Compound & Symmetry & System & Method & Remark & Result \\
\hline
Y$_2$ScAl & P4/mmm, tetragonal & - & r2SCAN & - & dip position in the reflection spectrum 400 nm; reflectance at the dip 34 % \\
ScZr$_4$Ru & C2/m, monoclinic & - & r2SCAN & - & volume-normalised absorption cross-section of a small spherical particle in water over 400–700 nm 11 μm²/μm³; volume-normalised absorption cross-section of a small spherical particle in water over 700–1350 nm 4.2 μm²/μm³ \\
BaAlGe & P6$_3$/mmc, hexagonal & - & r2SCAN & - & principal component of the electric field gradient at the aluminum site 0.05 ×10²¹ V/m²; asymmetry parameter of the electric field gradient at Al 0.00; Al quadrupolar coupling magnitude 0.161 MHz; maximum aluminum nuclear quadrupole resonance (NQR) frequency 0.048 MHz; principal component of the electric field gradient at the germanium site -0.80 ×10²¹ V/m²; asymmetry parameter of the electric field gradient at Ge 0.00 \\
Lu$_2$WO$_6$ & P2$_1$2$_1$2$_1$, orthorhombic & interstitial Lu ($\mathrm{Lu_{i}}$) & r2SCAN with HSE06 band edges & further charges may be stable & zero-phonon line for hole capture in charge state +2 3.69 eV; relaxation energy for hole capture in charge state +2 0.75 eV; mean phonon energy ħω for hole capture at q = +2 77 meV; emission maximum assuming radiative hole capture by a center of charge +2 2.93 eV \\
AgSbTeO$_6$ & P-31c, trigonal & temp. 300 K & r2SCAN & - & κ-weighted median phonon group velocity for transport along the least conductive direction 1.1 km/s; median τ of heat-carrying phonons along the direction of lowest κ 7.0 ps \\
Y$_2$NiZn$_3$ & Pmm2, orthorhombic & - & r2SCAN & - & elastic stiffness C44 26.6 GPa; elastic stiffness C55 33.2 GPa; elastic stiffness C66 36.7 GPa \\
Al0.9375Ga0.0625P0.25Sb0.75/Hg0.3125Zn0.3125Mg0.375Se on InP(110) & - & - & HSE06 with spin–orbit coupling & this method failed a lab check: barrier for electrons & conduction band offset ΔE$_c$ (positive if lower in Al$_{0.9375}$Ga$_{0.0625}$P$_{0.25}$Sb$_{0.75}$) -0.579 eV \\
Li$_5$La$_5$Si$_4$N$_{12}$ & P-4b2, tetragonal & La vacancy ($\mathrm{V_{La}}$), 2d position, fractional coordinates 0, 0.5, 0.5 & r2SCAN with HSE06 band edges & - & transition level ε(2−/3−) measured from the VBM 1.26 eV; transition level ε(2−/3−) measured down from the CBM 2.27 eV \\
zinc-blende AlAs & F-43m & electrons & HSE06 with spin–orbit coupling & - & thermopower S with 1e+18 carriers/cm³ at 900 K -604 μV K⁻¹; thermopower S with 1e+19 carriers/cm³ at 900 K -406 μV K⁻¹; thermopower S with 1e+20 carriers/cm³ at 900 K -217 μV K⁻¹; thermopower S with 1e+21 carriers/cm³ at 900 K -83 μV K⁻¹ \\
Zr$_2$CrPt$_9$ & P4/mmm, tetragonal & - & r2SCAN & - & mean atoms-in-molecules (AIM) charge on Zr 1.95 e; mean atoms-in-molecules (AIM) charge on Cr 1.14 e; mean atoms-in-molecules (AIM) charge on Pt -0.56 e \\
Cu$_3$Ni$_3$Sn$_2$ & Pm, monoclinic & (010) in-plane biaxial strain of +2.4%, no out-of-plane cell relaxation & r2SCAN & - & theoretical E$_{gap}$ 0.00 eV \\
Cd$_4$TeS$_3$ & P3m1, trigonal & - & HSE06 & - & theoretical E$_{gap}$ 0.76 eV \\